Computed values

Crystal & Symmetry & Case & Theory & Remark & Result \\
\hline
Ba$_2$V$_2$Te$_2$O$_{11}$ & P2$_1$/m & - & r2SCAN+rVV10 & - & formation enthalpy -2.39 eV per atom \\
I4/mcm CuAl2(110) on Im-3m Ta(110) & - & - & r2SCAN+rVV10 & - & interface separation energy 3.91 J/m^2; shortest nearest-neighbour distance across the interface 2.67 Å; Φ(CuAl$_2$) − Φ(Ta) -0.442 eV \\
CrMn$_3$Ni$_2$ & Amm2 & 8 GPa & DFT (r2SCAN) & - & a 3.991 Å; b-axis length 2.395 Å; unit-cell parameter c 12.86 Å; mass density 9.028 g/cm³; mean distance to the closest neighbouring atom 2.393 Å; minimum distance from Mn to its nearest neighbors 2.390 Å \\
MgFePt$_2$ & Pmmm & - & DFT-PBEsol & - & formation enthalpy -0.45 eV per atom \\
cubic Sr$_2$MgWO$_6$ & - & - & DFT (r2SCAN) & - & shear modulus of elasticity 93.5 GPa; tensile modulus 231 GPa \\
Nb$_3$SBr$_7$ & P3m1 & Br vacancy (VBr), Wyckoff 3d, x = 0.5, y = 0.5, z = 0.23, most favourable chemical potentials for this defect & r2SCAN+rVV10 with HSE06 band edges & further charges may be stable & ΔE$_f$(q = +1) with the Fermi energy at the VBM 0.48 eV; ΔE$_f$(q = 0) with the Fermi energy at the VBM 1.83 eV; ΔE$_f$(q = -1) with the Fermi energy at the VBM 3.16 eV \\
BaCd$_2$(PO$_4$)$_2$ & R-3 & - & DFT (r2SCAN) & - & phosphorus electric field gradient (V$_{zz}$) -3.07 ×10²¹ V/m²; asymmetry parameter η of the P EFG tensor 0.00 \\
Sr$_2$CaSn$_8$ & C2/m & - & DFT (r2SCAN) & - & DOS at the Fermi level 0.32 per eV per atom \\